We ran r2SCAN on Sn$_2$Au$_4$Sr$_3$ (#12) and found that its resistivity times mean free path along worst axis is 45.7 ×10⁻¹⁶ Ω m².